First-principles data

AlSnSe2 (space group #140) was studied in r²SCAN with spin–orbit coupling (remark: The undoped crystal's own electrons and holes change the coefficient by 10 μV/K or more up to 10²¹ per cm³ at 300 K, up to 10²¹ at 600 K and up to 10²¹ at 900 K, and the second set's often at heavier doping and lower temperature too. Those values, of which some even have their sign reversed, hang on the overlap, and on giving electrons and holes the same relaxation time. r2SCAN can close a real gap. HSE06 gives these bands no gap), where its a-axis electrical conductivity per relaxation time σ/τ of the undoped material at 300 K equals 110 ×10¹⁸ per Ω m s, its a-axis electrical conductivity per relaxation time σ/τ of the undoped material at 600 K equals 100 ×10¹⁸ per Ω m s, its a-axis electrical conductivity per relaxation time σ/τ of the undoped material at 900 K equals 100 ×10¹⁸ per Ω m s, its conductivity-to-relaxation-time ratio (undoped, c direction, 300 K) equals 530 ×10¹⁸ per Ω m s, its conductivity-to-relaxation-time ratio (undoped, c direction, 600 K) equals 530 ×10¹⁸ per Ω m s and its conductivity-to-relaxation-time ratio (undoped, c direction, 900 K) equals 530 ×10¹⁸ per Ω m s.

BaAgAuSiTe4 (space group #5) was studied in r²SCAN with spin–orbit coupling (remark: The undoped crystal's own electrons and holes change the coefficient by 10 μV/K or more up to 10¹⁸ per cm³ at 300 K, up to 10¹⁹ at 600 K and up to 10¹⁹ at 900 K, and the second set's often at heavier doping and lower temperature too. Those values hang on the gap, and on giving electrons and holes the same relaxation time. r2SCAN usually makes a gap too narrow. HSE06 gives these bands a gap of 0.44 eV), where its undoped electrical conductivity over relaxation time at 300 K equals 0.014 ×10¹⁸ per Ω m s, its undoped electrical conductivity over relaxation time at 600 K equals 0.41 ×10¹⁸ per Ω m s and its undoped electrical conductivity over relaxation time at 900 K equals 1.5 ×10¹⁸ per Ω m s.

Within r²SCAN with spin–orbit coupling, Rh2(SO4)3 (dirhodium trisulfate) (space group #148) (remark: The holes are so heavy that they may hop rather than move in bands, which the calculation assumes) is found to have an a-axis electrical conductivity per relaxation time σ/τ of the undoped material at 900 K of 3.4e-05 ×10¹⁸ per Ω m s and a conductivity-to-relaxation-time ratio (undoped, c direction, 900 K) of 3.2e-05 ×10¹⁸ per Ω m s.

Within r²SCAN with spin–orbit coupling, MgHgSeS (space group #160) (remark: The undoped crystal's own electrons and holes change the coefficient by 10 μV/K or more up to 10¹⁸ per cm³ at 900 K, and the second set's often at heavier doping and lower temperature too. Those values hang on the gap, and on giving electrons and holes the same relaxation time. r2SCAN usually makes a gap too narrow. HSE06 gives these bands a gap of 1.12 eV) is found to have an a-axis electrical conductivity per relaxation time σ/τ of the undoped material at 600 K of 0.0049 ×10¹⁸ per Ω m s, an a-axis electrical conductivity per relaxation time σ/τ of the undoped material at 900 K of 0.088 ×10¹⁸ per Ω m s, a conductivity-to-relaxation-time ratio (undoped, c direction, 600 K) of 0.0026 ×10¹⁸ per Ω m s and a conductivity-to-relaxation-time ratio (undoped, c direction, 900 K) of 0.049 ×10¹⁸ per Ω m s.

Within HSE06 with spin–orbit coupling, arsenopyrite-type rhodium diantimonide is found to have an electrical conductivity per relaxation time σ/τ of the undoped material in its most conductive direction at 300 K of 0.18 ×10¹⁸ per Ω m s, an electrical conductivity per relaxation time σ/τ of the undoped material in its most conductive direction at 600 K of 2.3 ×10¹⁸ per Ω m s, an electrical conductivity per relaxation time σ/τ of the undoped material in its most conductive direction at 900 K of 7.7 ×10¹⁸ per Ω m s, a σ2/τ (undoped, 300 K) of 0.091 ×10¹⁸ per Ω m s, a σ2/τ (undoped, 600 K) of 1.4 ×10¹⁸ per Ω m s and a σ2/τ (undoped, 900 K) of 5.1 ×10¹⁸ per Ω m s.

TaCoSi (space group #62) was studied in HSE06 with spin–orbit coupling, where its a-axis electrical conductivity per relaxation time σ/τ of the undoped material at 300 K equals 41 ×10¹⁸ per Ω m s, its a-axis electrical conductivity per relaxation time σ/τ of the undoped material at 600 K equals 43 ×10¹⁸ per Ω m s, its a-axis electrical conductivity per relaxation time σ/τ of the undoped material at 900 K equals 45 ×10¹⁸ per Ω m s, its ratio of b-axis electrical conductivity to relaxation time at 300 K without doping equals 78 ×10¹⁸ per Ω m s, its ratio of b-axis electrical conductivity to relaxation time at 600 K without doping equals 84 ×10¹⁸ per Ω m s and its ratio of b-axis electrical conductivity to relaxation time at 900 K without doping equals 91 ×10¹⁸ per Ω m s.

Within HSE06 with spin–orbit coupling, Cu2InAlTe4 (space group I-42m) is found to have an a-axis electrical conductivity per relaxation time σ/τ of the undoped material at 600 K of 0.00036 ×10¹⁸ per Ω m s, an a-axis electrical conductivity per relaxation time σ/τ of the undoped material at 900 K of 0.017 ×10¹⁸ per Ω m s, a conductivity-to-relaxation-time ratio (undoped, c direction, 600 K) of 0.00029 ×10¹⁸ per Ω m s and a conductivity-to-relaxation-time ratio (undoped, c direction, 900 K) of 0.013 ×10¹⁸ per Ω m s.

Ba2Zn3As2O2 (space group I4/mmm) was studied in r²SCAN with spin–orbit coupling (remark: The undoped crystal's own electrons and holes change the coefficient by 10 μV/K or more up to 10¹⁸ per cm³ at 600 K and up to 10¹⁹ at 900 K, and the second set's often at heavier doping and lower temperature too. Those values, of which some even have their sign reversed, hang on the gap, and on giving electrons and holes the same relaxation time. r2SCAN usually makes a gap too narrow. HSE06 gives these bands a gap of 0.96 eV), where its undoped electrical conductivity over relaxation time at 300 K equals 3.4e-05 ×10¹⁸ per Ω m s, its undoped electrical conductivity over relaxation time at 600 K equals 0.022 ×10¹⁸ per Ω m s and its undoped electrical conductivity over relaxation time at 900 K equals 0.26 ×10¹⁸ per Ω m s.